Simulation summary

double perovskite Na₂LiAlH₆ by r2SCAN shifted to the HSE06 gap → refractive index at long wavelengths 1.80, electronic permittivity 3.23, refractive index at 589 nm 1.84, Abbe number 26, onset of direct absorption at 1 per μm 4.81 eV, calculated onset above band gap 1.01 eV
Cu2 Hg2 O5 Sn1 in R-3m, #166 by r2SCAN+rVV10 → density 8.79 g/cm³, energy above competing phases 233 meV/atom, cohesive energy 3.51 eV/atom, states at Fermi level 0.39 per eV per atom
F4 Na2 Pb1 in Fd-3m, #227 by r2SCAN → volume 16 Å³ per atom
Nd7NiBr12 in R-3 by r2SCAN+rVV10 → nearest neighbours (Nd–Ni) 2.72 Å, nearest neighbours (Nd–Br) 2.96 Å
Ga3 S2 Te1 in Cmcm, #63 by HSE06 → calculated band gap 2.7 eV
Cu3 H2 Mo2 O10 in P-1, #2 by r2SCAN → electron mass (at 16° from b) 4.5 m_e, electron mass (at 19° from a) 7.7 m_e, electron mass (at 19° from the normal to the ab plane) 12 m_e
Mg5Au6In in Immm by r2SCAN → electrons per atom (filled shells, Au 5d) 9.8, band centre from the Fermi level (filled shells, Au 5d) -5.10 eV, electrons per atom (filled shells, In 5s) 1.5, band centre from the Fermi level (filled shells, In 5s) -6.13 eV, electrons per atom (filled shells, In 5p) 3.0, band centre from the Fermi level (filled shells, In 5p) -3.74 eV
beta-TeO₃, temperature: 300, grain: 20 by r2SCAN → lattice thermal conductivity in its best direction at 300 K by the Boltzmann equation in r2SCAN 78.72 W/(m K), mean lattice thermal conductivity with one isotope of each element at 300 K by the Boltzmann equation in r2SCAN 62.27 W/(m K), share of the heat-carrying phonons' scattering that is by four-phonon collisions at 300 K by the Boltzmann equation in r2SCAN 2.0 %, free path beyond which half of the heat is carried at 300 K by the Boltzmann equation in r2SCAN 100.0 nm, lattice thermal conductivity along a at 300 K by the Boltzmann equation in r2SCAN 50.52 W/(m K), lattice thermal conductivity along b at 300 K by the Boltzmann equation in r2SCAN 50.52 W/(m K)
CsReF8 in P4/nmm, electrons by r2SCAN + SOC (remark: The electrons are so heavy that they may hop rather than move in bands, which the calculation assumes) → Seebeck coefficient at 600 K (doping 1e+18 per cm³) -810 μV/K, Seebeck coefficient at 600 K (doping 1e+19 per cm³) -611 μV/K, Seebeck coefficient at 600 K (doping 1e+20 per cm³) -412 μV/K, Seebeck coefficient at 600 K (doping 1e+21 per cm³) -207 μV/K
ordered Mg₀.₂₅Cd₀.₇₅Se₀.₂₅Te₀.₇₅ in R3m, #160 by r2SCAN → mean electron mass 0.12 electron masses
Fe1 Ge1 Pt1 Rh1 in F-43m, #216 by PBEsol → energy of formation -0.2 eV per atom
Cu6 Sb2 Sr1 in P4/mmm, #123 by r2SCAN → electrons per atom (filled shells, Cu 3d) 9.8, band centre from the Fermi level (filled shells, Cu 3d) -3.00 eV, electrons per atom (filled shells, Sb 5s) 1.7, band centre from the Fermi level (filled shells, Sb 5s) -9.65 eV, electrons per atom (filled shells, Sb 5p) 4.2, band centre from the Fermi level (filled shells, Sb 5p) -3.12 eV
C3 Mo4 Zn3 Zr2 in C2/c, #15 by r2SCAN → resistivity times mean free path along worst axis 29.1 ×10⁻¹⁶ Ω m²
O5 Pb3 Te1 in Cmc2₁, #36 by r2SCAN+rVV10 → electron mass within layers 1.3 m_e, electron density of states mass 2.0 m_e, effective density of conduction states at 300 K 6.9e+19 per cm³, distance to the next conduction band 0.40 eV, hole mass 3.2 m_e, hole mass within layers 5.0 m_e
non-crystalline Hf₀.₈₉Al₀.₁₁O₁.₈₀₃N₀.₀₉₅ by r2SCAN+rVV10 (remark: a learned potential made the glass) → density 9.01 g/cm³
ordered BaS₀.₅Te₀.₅ in R-3m, #166 by rMS-RPBEl → volume 39 Å³ per atom